With r²SCAN, we obtain for Ba6PdAg (space group P-31c) a magnetic moment at the Ag site of -0.04 μB.